Computed values

Calculations on ZrTe5 (zirconium pentatelluride) (Cmcm) with PET-OMat-S+D3(BJ) (machine-learned potential) yield a cell volume (24 atoms) of 767.8 Å³. With BEEF-vdW, we obtain for Ag1 Ga2 Li1 Te4 (I-42m) a cell volume of 505.2 Å³ and a number of formula units Z of 2. With HSEsol, we obtain for Y2Fe2In (P2/m) a cell volume of 99.77 Å³ and a number of formula units Z of 1. Calculations on C4 Nb4 Ta1 (C2/m) with r2SCAN+rVV10 yield a cell volume (Z = 2) of 220.1 Å³.